First-principles data

crystal & symmetry & system & functional & remark & result \\
\hline
TiSnO4 & Cm & Al-for-Ti substitution, Wyckoff position 2a (0, 0, 0) & r²SCAN with HSE06 band edges & - & full width at half maximum of the emission band at room temperature for electron capture at charge 0 0.68 eV \\
21R-SiC & R3m & interstitial Si & r²SCAN with HSE06 band edges & further charges may be stable & full width at half maximum of the emission band at room temperature for hole capture at charge +3 0.32 eV \\
bixbyite Sc2O3 & - & H-for-O substitution & HSE06 hybrid DFT & - & full width at half maximum of the emission band at room temperature for hole capture at charge 0 0.65 eV \\
InPS4 & I-4 & Sn on In's site & r²SCAN with HSE06 band edges & further charges may be stable & full width at half maximum of the emission band at room temperature for hole capture at charge -1 0.48 eV \\
InAl4Sb5 & Imm2 & Sb-on-In antisite defect & r²SCAN+rVV10 with HSE06 band edges & - & full width at half maximum of the emission band at room temperature for electron capture at charge +1 0.19 eV \\
Ho2Si4CN6 & P21/c & V on Ho's site, site 4e at 0.16 0.09 0.42 & r²SCAN with HSE06 band edges & - & full width at half maximum of the emission band at room temperature for hole capture at charge -1 0.56 eV \\
AlN & P4_2/mnm & N interstitial & r²SCAN with HSE06 band edges & - & full width at half maximum of the emission band at room temperature for electron capture at charge 0 0.78 eV \\
Y2Mo3O12 & P-42_1m & Mo-on-Y antisite defect & r²SCAN with HSE06 band edges & - & full width at half maximum of the emission band at room temperature for electron capture at charge +2 0.61 eV \\
Rb2ThF6 & P-62m & Th-on-Rb antisite defect & r²SCAN with HSE06 band edges & - & full width at half maximum of the emission band at room temperature for hole capture at charge +2 0.55 eV \\
Sr2BN2F & Pnma & F vacancy & r²SCAN with HSE06 band edges & - & full width at half maximum of the emission band at room temperature for hole capture at charge 0 0.55 eV \\
MgCN2 & R-3m & V on Mg's site & r²SCAN with HSE06 band edges & - & full width at half maximum of the emission band at room temperature for electron capture at charge +1 0.66 eV \\
CaYCuTeSe2 & Cmcm & Zr-for-Y substitution & r²SCAN+rVV10 with HSE06 band edges & further charges may be stable & full width at half maximum of the emission band at room temperature for hole capture at charge 0 0.29 eV \\
Ge2SeS & P21/m & S vacancy & r²SCAN+rVV10 with HSE06 band edges & - & full width at half maximum of the emission band at room temperature for electron capture at charge +2 0.38 eV \\
Li4WO5 & P-1 & Ta-for-W substitution & r²SCAN with HSE06 band edges & - & full width at half maximum of the emission band at room temperature for electron capture at charge 0 0.77 eV \\
SrSeO4 & P21/c & Na on Sr's site & r²SCAN with HSE06 band edges & - & full width at half maximum of the emission band at room temperature for electron capture at charge 0 0.75 eV \\
Zn2Si2As3P & C2 & Si vacancy & r²SCAN with HSE06 band edges & - & full width at half maximum of the emission band at room temperature for hole capture at charge -2 0.22 eV \\